Computed values

Formula & Symmetry & System & Functional & Remark & Result \\
\hline
TaGe & P2$_1$3 & - & r2SCAN & - & total e–ph coupling constant 0.33; share of the total EPC constant due to the three lowest-frequency phonon branches 25 %; superconducting transition temperature 0.00 K; anisotropic superconducting transition temperature 0.00 K; phonon-enhanced Sommerfeld coefficient 1.9 mJ/(K² mol of formula units); DOS at E$_F$ summed over both spin channels 0.30 per eV per atom \\
MoTe$_2$/BiTeBr bilayer & - & - & HSE06 with r²SCAN's spin-orbit shift & unreliable, as it has next to no gap & theoretical band gap of the bottom layer 1.41 eV; theoretical band gap of the top layer 1.37 eV \\
Na2PdP2O7 & C2/c & - & r2SCAN & - & static dielectric constant 5.3 \\
YCu7O12 & Im-3 & at 600 K & r2SCAN & - & heat capacity at constant volume (C$_v$) 4.07 MJ/(m³ K); percentage ratio of third-order to harmonic forces under classical thermal sampling 20 \\
glassy Ge$_{22}$As$_{29}$Sb$_{10}$Te$_{39}$ & - & - & r²SCAN+rVV10 & a learned potential made the glass; this method failed its lab check; its conductivities tend to be low & thermal conductivity (Allen-Feldman, 600 K) 0.148 W/m-K \\
Ag3KRb2P2 & R-3m, no. 166 & - & r²SCAN+rVV10 & - & convex hull distance ΔE$_{hull}$ 29 meV/atom; E$_{coh}$ per atom 2.76 eV atom⁻¹; mass density 4.50 g/cm3 \\
Hf$_6$TaZr & Amm2 & - & r2SCAN & - & density of states N(E) averaged over approximately E$_F$ ± 0.2 eV 0.868 states/eV per atom; shear modulus (VRH average) 38.01 GPa; isotropic Young's modulus in the Voigt–Reuss–Hill (VRH) scheme 102.5 GPa; Poisson's ratio (Hill) 0.348; speed of sound (longitudinal, polycrystalline) 3.578 km/s; shear sound speed (polycrystalline) 1.727 km/s \\
Ni2CuTeO6 & P1, no. 1 & - & r²SCAN+U and HSE06 & - & static dielectric constant 10.6 \\
PtP$_2$S$_6$ & C2 & selenium replacing sulfur, 4c position, (x, y, z) = (0.24, 0.16, 0.24), growth chemical potentials minimizing the defect's E$_{form}$ & r²SCAN+rVV10 with HSE06 band edges & further charges may be stable & formation energy at the VBM for charge state +2 0.50 eV; formation energy at the VBM for charge state +1 0.26 eV; formation energy at the VBM for charge state 0 0.18 eV \\
K3CaHAs2O8 & C2/m & - & r2SCAN & - & G-modulus 29.1 GPa; E-modulus 73.8 GPa; Poisson ratio (ν) 0.27; mass density 3.19 g/cm3; B 52.5 GPa; elastic anisotropy (universal index) 0.93 \\
V$_2$Ti$_3$Si$_3$ & P6$_3$/mcm & - & r2SCAN & - & incompressibility 161 GPa \\
Pt$_2$LaMgP$_2$ & P-3m1 & using the MgLaNi$_2$P$_2$ cell parameters & HSE06 & - & frequency of the lowest Γ-point optical mode (negative values denote imaginary frequencies) 84.00 cm^-1 \\
Al$_2$Si$_2$O$_7$ & C2/c & - & r2SCAN & - & B/G 1.66; longitudinal sound velocity v$_L$ 9.09 km/s; transverse speed of sound 5.26 km/s; Debye velocity 5.83 km/s; characteristic Debye temperature Θ 793 K; minimum lattice thermal conductivity κ$_{min}$ 2.3 W/m-K \\
Cu$_3$IrSc$_4$ & I4/mmm & I4/mmm ordering, 50% unlike pairs & HSE06 & doubtful: it includes the strain energy of another functional's geometry & ΔH$_f$ -0.53 eV atom⁻¹ \\
orthorhombic Cu$_2$GeTe$_3$ (010) on tetragonal Mo$_2$N (001) & - & - & r²SCAN+rVV10 & - & interface separation energy 1.59 J m⁻²; shortest film–substrate distance 1.97 Å; Φ(film) − Φ(substrate) 0.850 eV \\
Pb3O4 & P42/mbc & neutral O vacancy, site 8h at 0.09 0.63 0, O-rich & r2SCAN & - & E$_{form}$ 2.39 eV \\